DFT results

cubic lithium hydride [Fm-3m] was studied in r²SCAN+D3(BJ)-ATM, where its conventional cell volume equals 62.25 Å³ and its number of atoms in the cell equals 8.
K2SnGeCl6 [R3] was studied in r²SCAN+rVV10, where its unit cell volume (hexagonal axes) equals 938.1 Å³ and its number of atoms in the cell equals 30.
Within optB88-vdW, Pt3Ag2 [C2/m] is found to have a unit cell volume (10 atoms) of 164.0 Å³.
ScTiAl6 [P4/mmm] was studied in MACE-MPA-0 (machine-learned potential), where its unit cell volume (8 atoms) equals 131.1 Å³ and its volume per atom equals 16.38 Å³.